DFT results

We ran DFT (LDA) on Ti8NbSi2 (Pbam) and found that its magnetic moment is 0.00 μB per formula unit.

When Hg₂TiTe₄ (I4̄) is calculated with r2SCAN+rVV10, the total magnetic moment is 0.00 μB/formula unit.

When AgZn₂InSe₄ (I4̄2m) is calculated with DFT-r2SCAN, the total spin moment is 0.00 μB/formula unit.

We ran DFT-r2SCAN on SrI2 (Pnma) and found that its net magnetic moment is 0.00 μB/formula unit.

We ran DFT-r2SCAN on TlGaSiTe4 (I-4) and found that its magnetic moment per formula unit is 0.00 μB.

We ran DFT-r2SCAN on NaLiB2N2H10 (P-1) and found that its magnetic moment is 0.00 μB/formula unit.

We ran DFT-r2SCAN on TiFeRuSi (F-43m) and found that its net magnetic moment is 0.00 μB per formula unit.

When Cu₂NiSnSe₄ (CNTSe) (C2) is calculated with r2SCAN+rVV10, the magnetic moment per formula unit is 0.00 μB.